Simulation summary

[HSE06 hybrid DFT] CaAlO(BO3) (space group Ccc2), Si on B's site (remark: further charges may be stable): transition level above valence band (+1/-1) = 5.06 eV, transition level below conduction band (+1/-1) = 1.53 eV
[r2SCAN with HSE06 band edges] Cu2O4Sr (space group I4_1/a, no. 88), point defect F_O: transition level above valence band (+1/0) = 1.55 eV, transition level below conduction band (+1/0) = 0.76 eV
[HSE06 hybrid DFT] Al–O glass (40 at.% Al and 60 at.% O), point defect Mo_Al, averaged over sites (remark: this method failed its lab check; a learned potential made the glass): transition level above valence band (+3/+2) = 0.93 eV, transition level below conduction band (+3/+2) = 4.53 eV, transition level above valence band (+2/+1) = 2.35 eV, transition level below conduction band (+2/+1) = 3.11 eV, transition level above valence band (+1/0) = 3.28 eV, transition level below conduction band (+1/0) = 2.18 eV
[PBE0] bixbyite In2O3 (space group Ia-3, no. 206), F_i–Zn_In center (remark: Zn_In–F_i can rearrange into a lower defect): transition level above valence band (-1/-2) = 2.07 eV